Simulation summary

compound; space group; functional; remark; result; experimental value
ordered Ga0.5Al0.5Sb; R3m, rhombohedral; r2SCAN+rVV10; -; "density ρ 4.90 g/cc; energy relative to competing phases 3 meV per atom; crystal binding energy relative to isolated atoms 3.31 eV per atom"; -
YbPd5; P6/mmm; r²SCAN; -; "density ρ 11.08 g/cc; average nearest-neighbour interatomic distance 2.711 angstrom; a-axis lattice constant 5.243 angstrom; lattice parameter c 4.439 angstrom; average distance from Pd to its 6 nearest neighbors 2.660 angstrom"; -
Al1 Mn6 Si2 V3; Immm, orthorhombic; r²SCAN; -; "density ρ 5.86 g/cc; energy relative to competing phases 32 meV per atom; crystal binding energy relative to isolated atoms 4.22 eV per atom; DOS at EF 0.35 per eV per atom"; -
Ti18.1Ta13.1O68.8 glass; -; r2SCAN+rVV10; a learned potential made the glass; density ρ 5.85 g/cc; -
Ba2TaNb4O9; P4/mmm; r²SCAN; -; "density ρ 7.54 g/cc; energy relative to competing phases -8 meV per atom; crystal binding energy relative to isolated atoms 6.80 eV per atom; DOS at EF 0.14 per eV per atom"; -
ScTiNi2Be18Si4; I4/mcm; r²SCAN; -; "density ρ 3.20 g/cc; energy relative to competing phases 70 meV per atom; crystal binding energy relative to isolated atoms 4.24 eV per atom; DOS at EF 0.23 per eV per atom"; -
Ir1 P1 Si1; Pmn21, orthorhombic; r²SCAN; -; "density ρ 9.17 g/cc; energy relative to competing phases 83 meV per atom; crystal binding energy relative to isolated atoms 5.69 eV per atom"; -
amorphous Si38Al32Y30 oxide; -; r2SCAN+rVV10; a learned potential made the glass; "density ρ 3.567 g/cc; Young modulus 101.014 GPa; cation coordination number (mean) 4.892; average bond length d_avg 1.958 angstrom; E_form -3.318 eV per atom"; -
Cu2 Ni1 S5 W1; Cmcm, orthorhombic; r2SCAN+rVV10; -; "density ρ 5.80 g/cc; energy relative to competing phases 262 meV per atom; crystal binding energy relative to isolated atoms 4.40 eV per atom; DOS at EF 0.48 per eV per atom"; -
Ga2 O2 Sc1; R-3m, rhombohedral; r²SCAN; -; "density ρ 4.76 g/cc; energy relative to competing phases 197 meV per atom; crystal binding energy relative to isolated atoms 5.16 eV per atom; DOS at EF 0.16 per eV per atom"; -
scandium aluminate; Pna21, orthorhombic; r²SCAN; -; "density ρ 3.72 g/cc; energy relative to competing phases 45 meV per atom; crystal binding energy relative to isolated atoms 6.77 eV per atom"; ScAlO3 (perovskite, Pnma): density 4.28 g/cm³
amorphous Sn8Se92; -; r2SCAN+rVV10; a learned potential made the glass; "density ρ 4.375 g/cc; Young modulus 13.514 GPa; average coordination number 2.167; average bond length d_avg 2.425 angstrom; E_form 0.004 eV per atom"; -
BaTiAs2; P4/nmm; r²SCAN; -; "density ρ 4.99 g/cc; energy relative to competing phases -3 meV per atom; crystal binding energy relative to isolated atoms 4.32 eV per atom; DOS at EF 0.07 per eV per atom"; -
Bi1 La2 Te1; I41/amd, tetragonal; GGA-PBEsol; -; "density ρ 7.51 g/cc; energy relative to competing phases -3 meV per atom; DOS at EF 0.49 per eV per atom"; -
tetragonal zircon BiVO4; I41/amd; r²SCAN; -; "density ρ 6.26 g/cc; energy relative to competing phases -61 meV per atom; crystal binding energy relative to isolated atoms 5.17 eV per atom"; density 6.25 g/cm³ (dreyerite, X-ray)
Nb1 O8 Te2 Y1; Cmce, orthorhombic; r²SCAN; -; density ρ 5.60 g/cc; -